Calculated properties

When Cd(CH4N2S)2(SCN)2 (bis(thiourea) cadmium thiocyanate) in #2 is calculated with r2SCAN+rVV10, the isochoric heat capacity (50 K) is 90 J/(mol K), the isochoric heat capacity (100 K) is 161 J/(mol K), the isochoric heat capacity (200 K) is 246 J/(mol K), the isochoric heat capacity (298 K) is 306 J/(mol K), the isochoric heat capacity (600 K) is 407 J/(mol K) and the isochoric heat capacity (1000 K) is 472 J/(mol K).
We ran r2SCAN+U on CuMn2(PO4)3 in #2 and found that its isochoric heat capacity (50 K) is 41 J/(mol K), its isochoric heat capacity (100 K) is 113 J/(mol K), its isochoric heat capacity (200 K) is 225 J/(mol K), its isochoric heat capacity (298 K) is 293 J/(mol K), its isochoric heat capacity (600 K) is 389 J/(mol K) and its isochoric heat capacity (1000 K) is 425 J/(mol K).
We ran r2SCAN on Ca6Al7O16 (C12A7 electride) in #220 and found that its isochoric heat capacity (50 K) is 52 J/(mol K), its isochoric heat capacity (100 K) is 200 J/(mol K), its isochoric heat capacity (200 K) is 409 J/(mol K), its isochoric heat capacity (298 K) is 522 J/(mol K), its isochoric heat capacity (600 K) is 655 J/(mol K) and its isochoric heat capacity (1000 K) is 696 J/(mol K).
We ran r2SCAN on LiScS2 in #166 and found that its isochoric heat capacity (50 K) is 12.4 J/(mol K), its isochoric heat capacity (100 K) is 46.0 J/(mol K), its isochoric heat capacity (200 K) is 79.6 J/(mol K), its isochoric heat capacity (298 K) is 90.0 J/(mol K), its isochoric heat capacity (600 K) is 97.2 J/(mol K) and its isochoric heat capacity (1000 K) is 98.8 J/(mol K).